{"compound": "Co3CuN", "space_group": "No. 221", "method": "phonons alone in PBEsol, with the spins held in order, at 300 K", "phonon contribution to the electrical resistivity at 300 K [μΩ cm]": 46.90, "phonon-limited electron mean free path at 300 K [nm]": 5.0}
{"compound": "TlAg2CuF8", "space_group": "No. 82", "method": "HSE06", "size of the largest magnetic moment inside any copper atomic sphere [μ_B]": 0.81, "size of the largest magnetic moment inside any silver atomic sphere [μ_B]": 0.57}